Calculated properties

At the r2SCAN level, Sc6ZnP2Se3 (space group C2/m, no. 12) (remark: metallic, and in good metals electrons carry most of the heat) shows a bulk-to-shear modulus ratio of 1.75, a speed of longitudinal sound waves of 5.89 km/s, a transverse sound velocity of 3.36 km/s, an average acoustic velocity of 3.73 km/s, a Debye temperature (Θ_D) of 410 K and a minimum lattice thermal conductivity κ_min of 0.96 W/(m·K). At the r2SCAN level, SrGaAl3 (space group I4mm) (remark: metallic, and in good metals electrons carry most of the heat) shows a bulk-to-shear modulus ratio of 1.57, a speed of longitudinal sound waves of 5.46 km/s, a transverse sound velocity of 3.20 km/s, an average acoustic velocity of 3.55 km/s, a Debye temperature (Θ_D) of 380 K and a minimum lattice thermal conductivity κ_min of 0.85 W/(m·K). At the r2SCAN+rVV10 level, C12H10N2O (space group Pc, no. 7) shows a bulk-to-shear modulus ratio of 2.01, a speed of longitudinal sound waves of 3.81 km/s, a transverse sound velocity of 2.09 km/s, an average acoustic velocity of 2.33 km/s, a Debye temperature (Θ_D) of 331 K and a minimum lattice thermal conductivity κ_min of 1.0 W/(m·K). According to r2SCAN, Rb2SbB3O8 (space group P21/c, no. 14) has a bulk-to-shear modulus ratio of 1.75, a speed of longitudinal sound waves of 5.15 km/s, a transverse sound velocity of 2.94 km/s, an average acoustic velocity of 3.26 km/s, a Debye temperature (Θ_D) of 409 K and a minimum lattice thermal conductivity κ_min of 1.1 W/(m·K). According to r2SCAN, ScCo2NiB (space group P4/mmm) (remark: metallic, and in good metals electrons carry most of the heat) has a bulk-to-shear modulus ratio of 1.73, a speed of longitudinal sound waves of 6.35 km/s, a transverse sound velocity of 3.63 km/s, an average acoustic velocity of 4.03 km/s, a Debye temperature (Θ_D) of 530 K and a minimum lattice thermal conductivity κ_min of 1.5 W/(m·K). At the r2SCAN level, Sc5Rh6Cu (space group Immm) (remark: metallic, and in good metals electrons carry most of the heat) shows a bulk-to-shear modulus ratio of 2.58, a speed of longitudinal sound waves of 5.44 km/s, a transverse sound velocity of 2.75 km/s, an average acoustic velocity of 3.08 km/s, a Debye temperature (Θ_D) of 366 K and a minimum lattice thermal conductivity κ_min of 0.97 W/(m·K). At the r2SCAN+rVV10 level, gold tin selenide (AuSn2Se) (space group R-3m, no. 166) (remark: metallic, and in good metals electrons carry most of the heat) shows a bulk-to-shear modulus ratio of 3.01, a speed of longitudinal sound waves of 3.32 km/s, a transverse sound velocity of 1.59 km/s, an average acoustic velocity of 1.79 km/s, a Debye temperature (Θ_D) of 185 K and a minimum lattice thermal conductivity κ_min of 0.44 W/(m·K). According to r2SCAN, Zr3PdC (space group Cmcm) (remark: metallic, and in good metals electrons carry most of the heat) has a bulk-to-shear modulus ratio of 2.17, a speed of longitudinal sound waves of 5.72 km/s, a transverse sound velocity of 3.06 km/s, an average acoustic velocity of 3.42 km/s, a Debye temperature (Θ_D) of 390 K and a minimum lattice thermal conductivity κ_min of 0.97 W/(m·K). According to r2SCAN+U, Ba3V2O7 (space group I4/mmm) has a bulk-to-shear modulus ratio of 1.92, a speed of longitudinal sound waves of 5.65 km/s, a transverse sound velocity of 3.13 km/s, an average acoustic velocity of 3.49 km/s, a Debye temperature (Θ_D) of 431 K and a minimum lattice thermal conductivity κ_min of 1.1 W/(m·K). At the r2SCAN level, magnesium gallium rhodium oxide (MgGaRhO4) (space group P4122, no. 91) shows a bulk-to-shear modulus ratio of 2.57, a speed of longitudinal sound waves of 7.01 km/s, a transverse sound velocity of 3.55 km/s, an average acoustic velocity of 3.98 km/s, a Debye temperature (Θ_D) of 536 K and a minimum lattice thermal conductivity κ_min of 1.6 W/(m·K). At the r2SCAN level, calcium platinum phosphide (Ca2Pt2P) (space group C2/c, no. 15) (remark: metallic, and in good metals electrons carry most of the heat) shows a bulk-to-shear modulus ratio of 2.61, a speed of longitudinal sound waves of 3.97 km/s, a transverse sound velocity of 2.00 km/s, an average acoustic velocity of 2.24 km/s, a Debye temperature (Θ_D) of 246 K and a minimum lattice thermal conductivity κ_min of 0.60 W/(m·K). At the r2SCAN level, Lu2GeO5 (space group P21/c) shows a bulk-to-shear modulus ratio of 2.27, a speed of longitudinal sound waves of 5.12 km/s, a transverse sound velocity of 2.70 km/s, an average acoustic velocity of 3.02 km/s, a Debye temperature (Θ_D) of 384 K and a minimum lattice thermal conductivity κ_min of 1.1 W/(m·K). According to r2SCAN+rVV10, Ba8PtN2 (space group C2/m) (remark: metallic, and in good metals electrons carry most of the heat) has a bulk-to-shear modulus ratio of 2.15, a speed of longitudinal sound waves of 1.81 km/s, a transverse sound velocity of 0.97 km/s, an average acoustic velocity of 1.08 km/s, a Debye temperature (Θ_D) of 87 K and a minimum lattice thermal conductivity κ_min of 0.15 W/(m·K). According to r2SCAN, lanthanum hafnium phosphide (La3HfP5) (space group P63/mcm, no. 193) (remark: metallic, and in good metals electrons carry most of the heat) has a bulk-to-shear modulus ratio of 1.73, a speed of longitudinal sound waves of 4.78 km/s, a transverse sound velocity of 2.73 km/s, an average acoustic velocity of 3.03 km/s, a Debye temperature (Θ_D) of 320 K and a minimum lattice thermal conductivity κ_min of 0.72 W/(m·K). At the r2SCAN level, intermetallic Sr3Cu2Sn7 (space group Cmmm, no. 65) (remark: metallic, and in good metals electrons carry most of the heat) shows a bulk-to-shear modulus ratio of 1.89, a speed of longitudinal sound waves of 3.69 km/s, a transverse sound velocity of 2.05 km/s, an average acoustic velocity of 2.29 km/s, a Debye temperature (Θ_D) of 228 K and a minimum lattice thermal conductivity κ_min of 0.49 W/(m·K). At the r2SCAN level, yttrium tantalum oxide (Y3TaO7) (space group C2221, no. 20) shows a bulk-to-shear modulus ratio of 1.70, a speed of longitudinal sound waves of 6.45 km/s, a transverse sound velocity of 3.70 km/s, an average acoustic velocity of 4.11 km/s, a Debye temperature (Θ_D) of 517 K and a minimum lattice thermal conductivity κ_min of 1.4 W/(m·K). According to r2SCAN, intermetallic Cr3Al8 (space group C2/m, no. 12) (remark: metallic, and in good metals electrons carry most of the heat) has a bulk-to-shear modulus ratio of 1.20, a speed of longitudinal sound waves of 7.37 km/s, a transverse sound velocity of 4.63 km/s, an average acoustic velocity of 5.10 km/s, a Debye temperature (Θ_D) of 618 K and a minimum lattice thermal conductivity κ_min of 1.5 W/(m·K). According to r2SCAN+rVV10, MnGaCr2Te6 (space group R3) (remark: metallic, and in good metals electrons carry most of the heat) has a bulk-to-shear modulus ratio of 2.49, a speed of longitudinal sound waves of 3.78 km/s, a transverse sound velocity of 1.93 km/s, an average acoustic velocity of 2.16 km/s, a Debye temperature (Θ_D) of 217 K and a minimum lattice thermal conductivity κ_min of 0.48 W/(m·K). According to r2SCAN, lanthanum iron germanide (La2FeGe4) (space group Amm2, no. 38) (remark: metallic, and in good metals electrons carry most of the heat) has a bulk-to-shear modulus ratio of 1.70, a speed of longitudinal sound waves of 4.49 km/s, a transverse sound velocity of 2.58 km/s, an average acoustic velocity of 2.86 km/s, a Debye temperature (Θ_D) of 303 K and a minimum lattice thermal conductivity κ_min of 0.68 W/(m·K). According to r2SCAN, GdCuIn (space group P-62m) (remark: metallic, and in good metals electrons carry most of the heat) has a bulk-to-shear modulus ratio of 1.83, a speed of longitudinal sound waves of 3.99 km/s, a transverse sound velocity of 2.24 km/s, an average acoustic velocity of 2.50 km/s, a Debye temperature (Θ_D) of 268 K and a minimum lattice thermal conductivity κ_min of 0.61 W/(m·K). At the r2SCAN level, Pd9Au2Zn (space group P4/mmm) (remark: metallic, and in good metals electrons carry most of the heat) shows a bulk-to-shear modulus ratio of 4.01, a speed of longitudinal sound waves of 4.25 km/s, a transverse sound velocity of 1.84 km/s, an average acoustic velocity of 2.08 km/s, a Debye temperature (Θ_D) of 250 K and a minimum lattice thermal conductivity κ_min of 0.72 W/(m·K). According to r2SCAN, intermetallic ScPdAgGa (space group F-43m, no. 216) (remark: metallic, and in good metals electrons carry most of the heat) has a bulk-to-shear modulus ratio of 5.27, a speed of longitudinal sound waves of 4.29 km/s, a transverse sound velocity of 1.67 km/s, an average acoustic velocity of 1.89 km/s, a Debye temperature (Θ_D) of 220 K and a minimum lattice thermal conductivity κ_min of 0.65 W/(m·K). According to r2SCAN+U, chromium tin oxide (CrSnO4) (space group P21/c, no. 14) has a bulk-to-shear modulus ratio of 2.07, a speed of longitudinal sound waves of 7.78 km/s, a transverse sound velocity of 4.22 km/s, an average acoustic velocity of 4.71 km/s, a Debye temperature (Θ_D) of 635 K and a minimum lattice thermal conductivity κ_min of 1.9 W/(m·K). At the r2SCAN level, intermetallic YMg3Rh8 (space group R3m, no. 160) (remark: metallic, and in good metals electrons carry most of the heat) shows a bulk-to-shear modulus ratio of 2.53, a speed of longitudinal sound waves of 5.50 km/s, a transverse sound velocity of 2.80 km/s, an average acoustic velocity of 3.14 km/s, a Debye temperature (Θ_D) of 368 K and a minimum lattice thermal conductivity κ_min of 0.96 W/(m·K).